## cubic La₂O₃(110)/cubic Ir(100) interface
r2SCAN+rVV10 results
remark: this method missed its lab check
out-of-plane static dielectric constant of the film: 16.7